First-principles data

We ran r²SCAN+rVV10 on triclinic O5 Sn1 W1 (P1) and found that its unit-cell volume is 334.0 Å³ and its number of atoms in the cell is 28.
When cubic Mg7 Zr1 (Fm-3m) is calculated with r²SCAN, the unit-cell volume is 722.9 Å³ and the number of atoms in the cell is 32.
When orthorhombic Au1 Ga4 Pd1 Sr2 (Amm2) is calculated with r²SCAN, the unit cell volume is 354.4 Å³ and the number of atoms in the cell is 16.
We ran r²SCAN on cubic H6 Ir1 Rb1 Sr1 (F-43m) and found that its unit-cell volume (Z = 4) is 497.2 Å³ and its volume per atom is 13.81 Å³.